formula  space group  functional  remark  net moment [μB/formula unit]
matlockite-type gadolinium oxychloride  -  PBEsol+D3(BJ)+U  other calculations of this phase find no net moment  7.00
RbSb2  C2/m  r²SCAN+rVV10  -  0.00
trigonal Zn2SI2  P3m1  r²SCAN+rVV10  -  0.00
orthorhombic Tl2Mn3Se4  Fmmm  LDA  not the ground state  9.05
monoclinic AgV3O8  P21/m  PBE+U  -  0.00
Pb3NiO4  R-3c  GGA-PBEsol  another spin order may be lower  2.0
hexagonal GdNi3ZnB  P6/mmm  r²SCAN  -  7.18
monoclinic cadmium metavanadate  Pm  r²SCAN+rVV10  -  0.00